We ran PBEsol-1/2 on orthorhombic indium(II) sulfide (#58) and found that its offset of the smallest direct gap above the band gap calculated with PBEsol-1/2 is 0.65 eV.